When the GaN/Al$_{0.3125}$Ga$_{0.6875}$N heterojunction, (0001) orientation, at the in-plane lattice constant of ZnO is calculated with HSE06+SOC, the electron barrier from the first layer into the second is 0.322 eV, the calculated first layer's gap is 3.04 eV and the calculated second layer's gap is 3.55 eV.

We ran r2SCAN+U on CaV$_3$(P$_2$O$_7$)$_2$ (#14) and found that its net moment is 0.0 μB per atom.

We ran SOGGA11 on CsIrSe$_2$ (#194) (remark: doubtful) and found that its mean electronic relative permittivity is 10.36 and its long-wavelength refractive index (mean over directions) is 3.219.

When In3AlS6 (Cm) (at 6 GPa) is calculated with mTASK (remark: doubtful: the cell's symmetry or starting geometry may have kept it from a lower structure), the calculated smallest direct gap is 1.433 eV.

When HfSnO4 (Pmmm) is calculated with r²SCAN, the lattice thermal conductivity along a at 300 K by the Boltzmann equation in r2SCAN is 20.56 W/(m K), the lattice thermal conductivity along b at 300 K by the Boltzmann equation in r2SCAN is 23.00 W/(m K), the lattice thermal conductivity along c at 300 K by the Boltzmann equation in r2SCAN is 36.31 W/(m K), the free path beyond which half of the heat is carried at 300 K by the Boltzmann equation in r2SCAN is 52.3 nm, the mean lattice thermal conductivity with one isotope of each element at 300 K by the Boltzmann equation in r2SCAN is 27.18 W/(m K) and the share of the heat-carrying phonons' scattering that is by four-phonon collisions at 300 K by the Boltzmann equation in r2SCAN is 4.4 %.

When Sr4Ni3As (Pmm2) is calculated with MACE-MPA-0 (machine-learned potential) (remark: without LO-TO splitting), the top optical phonon is 209 cm⁻¹.

We ran r2SCAN+rVV10 on telluronevskite (Bi$_3$TeSe$_2$) (remark: may be too low, without LO-TO splitting) and found that its highest phonon frequency is 166 cm-1.

When the (1 1 0) facet of MoRu$_2$Ni$_2$ (#107) (film thickness 3.7 Å) is calculated with PBEsol, the work function is 4.8 eV.

When hemimorphite (Zn$_4$Si$_2$O$_7$(OH)$_2$·H$_2$O) is calculated with r²SCAN, the static permittivity is 6.

When Bi$_2$OS$_2$ (#12) is calculated with r2SCAN+rVV10, the bulk over shear modulus is 1.86, the longitudinal sound speed is 2.78 km/s, the transverse sound speed is 1.56 km/s, the mean sound speed is 1.73 km/s, the Debye temperature is 181 K and the minimum lattice thermal conductivity is 0.40 W/(m K).

We ran HSE06 on zirconium on the bismuth site in beta-bismuth trioxide and found that its transition level above valence band (+1/0) is 2.68 eV and its transition level below conduction band (+1/0) is 0.00 eV.

When ScZrN (#187) is calculated with HSE06, the bulk modulus is 129 GPa.

We ran r2SCAN+rVV10 on BaSbAs (Amm2) and found that its field gradient Vzz (Ba) is -2.63 ×10²¹ V/m², its field gradient's asymmetry (Ba) is 0.53, its quadrupole coupling size (Ba) is 15.0 MHz, its highest NQR line (Ba) is 7.84 MHz, its field gradient Vzz (As) is 26.4 ×10²¹ V/m² and its field gradient's asymmetry (As) is 0.46.

We ran r2SCAN+U+rVV10 and HSE06 on alpha-VTeO$_4$ and found that its static permittivity is 12.

When YPt$_2$CuSi$_2$ (#164) is calculated with r²SCAN, the shear modulus is 28.8 GPa, the Young's modulus is 81.1 GPa, the Poisson ratio is 0.41, the density is 10 g/cm³, the hydrostatic bulk modulus is 142 GPa and the universal anisotropy index is 15.

When 1L-MgI$_2$/1L-ZrS$_3$ is calculated with r2SCAN+rVV10 with HSE06 band edges, the electron barrier from the lower sheet into the upper is 2.11 eV.